formula, space group, case, functional, remark, result
cubic CeO2, -, "Na_i defect, in the growth that favours it most", r2SCAN with HSE06 band edges, further charges may be stable, formation energy for E_F in the middle of the band gap 0.29 eV
rhombohedral BaSrIrCu, No. 160, -, r2SCAN+rVV10, -, ΔE_f -0.15 eV atom⁻¹
orthorhombic SrMn6O11, No. 36, at 300 K, r2SCAN+U, -, upper cut-off frequency enclosing 50% of the integrated spectral thermal conductivity κ(ω) for 100 nm grains 82 1/cm; upper cut-off frequency enclosing 90% of the integrated spectral thermal conductivity κ(ω) for 100 nm grains 285 1/cm
monoclinic Rb4PuO4, No. 12, -, HSE, -, calculated E_g 0.00 eV